Simulation summary

HSE06 gives monoclinic Ca2V2O7(O2) (C2/c) a calculated E_g (direct) of 4.12 eV.

HSE06 gives orthorhombic CuCdAlTe3 (C2221) a calculated E_g (direct) of 1.89 eV, a D_calc of 5.39 g cm⁻³ and a formation energy with respect to competing phases of 14 meV per atom.

HSE06 gives cubic As4S3 (P213) a calculated E_g (direct) of 3.21 eV.

HSE06 gives AgMoO2(AsO4) (P212121) a calculated E_g (direct) of 3.39 eV, a calculated band gap in the presence of spin-orbit coupling of 3.26 eV and a calculated minimum vertical band gap in the presence of SOC of 3.29 eV.